r²SCAN run on Rb2Zn3O4 [C2/c] finished: volume = 15 Å³/atom
r2SCAN+U run on Sr2Co(BO3)2 [C2/m], (20-1) surface, ending in O over B, from the bulk band edges finished: surface electron affinity = 3.0 eV
r²SCAN run on C16H12AgClN2O4S [P-1] finished: r2SCAN gap without the coupling = 2.87 eV
r²SCAN run on Cu5Au6Ga [Immm] finished: theoretical band gap = 0.0 eV
r2SCAN+U run on cubic CsFeO2 finished: field gradient Vzz (Cs) = 0.00 ×10²¹ V/m², field gradient Vzz (Fe) = 0.00 ×10²¹ V/m², field gradient Vzz (O) = 4.22 ×10²¹ V/m², field gradient's asymmetry (O) = 0.00, quadrupole coupling size (O) = 2.61 MHz, highest NQR line (O) = 0.784 MHz
r2SCAN+rVV10 with HSE06 band edges run on As2Se3 [P-1], phosphorus-for-selenium substitution (P_{Se}), Wyck. 2i, x/a = 0.23, y/b = 0.38, z/c = 0.24 finished: transition level above valence band (+1/0) = 0.45 eV, transition level below conduction band (+1/0) = 1.46 eV, transition level above valence band (0/-1) = 0.85 eV, transition level below conduction band (0/-1) = 1.05 eV
r2SCAN + spin-orbit coupling run on RhAs2 [P21/c] (remark: The undoped crystal's own electrons and holes change the coefficient by 10 μV/K or more up to 10¹⁹ per cm³ at 600 K and up to 10²⁰ at 900 K, and the second set's often at heavier doping and lower temperature too. Those values hang on the gap, and on giving electrons and holes the same relaxation time. r2SCAN usually makes a gap too narrow. HSE06 gives these bands a gap of 0.68 eV) finished: undoped Seebeck coefficient with scattering by density of states (300 K) = -106 μV/K, undoped Seebeck coefficient with scattering by density of states (600 K) = 89 μV/K, undoped Seebeck coefficient with scattering by density of states (900 K) = 118 μV/K
r2SCAN+rVV10 run on Cu2HgSiTe3S [Cm], at 300 K finished: frequency below which heat is carried in 100 nm grains (50%) = 44 cm-1, frequency below which heat is carried in 100 nm grains (90%) = 98 cm-1
r²SCAN run on NbO2 [C2/m] finished: mean on site force constant (Nb) = 451 N/m, mean on site force constant (O) = 206 N/m
PBEsol run on KCuBi2O2Se2 [P-4m2], at the lattice parameters of AgCuBi2O2Se2 finished: mean electron mass = 0.20 m_e
r²SCAN run on LaFe2Al [Pmma] finished: energy of formation = -0.2 eV/atom
r²SCAN run on SnSi7C2 [Cm], -1.6% biaxial strain parallel to (001) finished: lattice constant a = 11.79 Å, lattice constant b = 3.566 Å, lattice constant c = 8.912 Å, density = 3.398 g/cm³, mean distance to the nearest neighbour = 2.104 Å, shortest distance from Si to its first shell of neighbours = 1.903 Å